Simulation summary

Within GGA-PBEsol, Ti2CrN (space group R-3m) (on the lattice of Zr2CrN) is found to have a lowest Γ-point phonon frequency excluding acoustic modes (imaginary reported as negative) of 82.13 cm-1.
Within r²SCAN, La3As2O (space group Immm) is found to have a lowest Γ-point phonon frequency excluding acoustic modes (imaginary reported as negative) of -99.58 cm-1.
Within HISS, IrCo7 (space group Fm-3m) (in the IrRh7 lattice) (remark: doubtful: the run may have ended in a false, metastable or unconverged electronic or spin state) is found to have a lowest Γ-point phonon frequency excluding acoustic modes (imaginary reported as negative) of 117.0 cm-1.
Sc4Au3Al (space group R-3m) (at 3 GPa) was studied in HSE, where its lowest Γ-point phonon frequency excluding acoustic modes (imaginary reported as negative) equals 33.76 cm-1.
GeSSe (space group P-3m1) was studied in rVV10, where its lowest Γ-point phonon frequency excluding acoustic modes (imaginary reported as negative) equals 26.40 cm-1.
KAg2 (space group Imma) (in the KIn2 lattice) was studied in r²SCAN, where its lowest Γ-point phonon frequency excluding acoustic modes (imaginary reported as negative) equals -33.19 cm-1.
Within HSE, Mo2B3 (space group Imm2) is found to have a lowest Γ-point phonon frequency excluding acoustic modes (imaginary reported as negative) of 191.8 cm-1.
Within GGA-PBEsol, NbGa (space group Cmcm) is found to have a lowest Γ-point phonon frequency excluding acoustic modes (imaginary reported as negative) of 95.01 cm-1.
Sc4PAs3 (space group Cmmm) was studied in PET-OMat-S (machine-learned potential), where its lowest Γ-point phonon frequency excluding acoustic modes (imaginary reported as negative) equals 111.2 cm-1.
Within GGA-PBEsol, YTaGa (space group P4/nmm) is found to have a lowest Γ-point phonon frequency excluding acoustic modes (imaginary reported as negative) of 96.16 cm-1, a ρph(300 K) in the ab plane of 23.50 uOhm cm, a phonon-induced electrical resistivity in the c direction at 300 K of 114.5 uOhm cm, a total EPC strength λ of 0.306 and a 300 K electron mean free path of 6.346 nm.
dimolybdenum nitride (space group P-31m) (in the Ta2N lattice) was studied in r²SCAN, where its lowest Γ-point phonon frequency excluding acoustic modes (imaginary reported as negative) equals 121.3 cm-1.
lutetium digermanate (space group C2/m) (in the Lu2Si2O7 lattice) was studied in GGA-PBEsol, where its lowest Γ-point phonon frequency excluding acoustic modes (imaginary reported as negative) equals -90.76 cm-1, its direction-averaged optical dielectric constant equals 3.646 and its zero-frequency electronic refractive index (directional average) equals 1.910.